First-principles data

We ran r2SCAN+rVV10 with HSE06 band edges on the rhombohedral Ba₂NF(011̄2)/M'-GdTaO₄(010) interface, fit 2 (remark: 4f levels left out) and found that its valence band offset (Ba₂NF relative to GdTaO₄) is 4.58 eV and its conduction band offset (Ba₂NF relative to GdTaO₄) is 0.820 eV.

We ran DFT-r2SCAN on FeN (iron mononitride) in P6₃mc and found that its formation energy per atom is -0.12 eV per atom.

When BaScNi₂Si₂ in P4mm is calculated with DFT-r2SCAN, the formation energy per atom is -0.56 eV per atom.

We ran r2SCAN with HSE06 band edges on tin on the bismuth site (SnBi) in BiTaO₄ (bismuth tantalate) in Pnna (remark: further charges may be stable) and found that its E_ZPL (electron capture, initial charge 0) is 2.57 eV, its Franck-Condon shift dFC for capture of an electron by a center of charge 0 is 1.00 eV, its mean phonon energy Eph for capture of an electron by the 0 charge state is 59 meV, its lower-bound Huang-Rhys factor for capture of an electron by the defect with charge 0 is 16.9, its classical activation energy for non-radiative electron capture by a centre of charge 0 is 0.62 eV and its peak photon energy emitted if electron capture by the 0 charge state is radiative is 1.57 eV.

When K₃CuSb₂ in P2₁ is calculated with mBJ, the calculated Eg^dir − Eg (mBJ) is 0.00 eV.

When MgCuAgZn₆ in Cm is calculated with HISS, the electronic DOS in a window of about ±0.4 eV centered on the Fermi energy is 0.210 states/eV per atom.

We ran DFT (LDA) on Cu₃IrCd₈ in Pm3̄m and found that its electronic DOS in a window of about ±0.4 eV centered on the Fermi energy is 0.402 states/eV per atom.

We ran r2SCAN+rVV10 with HSE06 band edges on antimony on the sulfur site (SbS) in 2H-tungsten disulphide and found that its (0/−1) CTL above the VBM is 0.09 eV and its (0/−1) CTL below the CBM is 1.48 eV.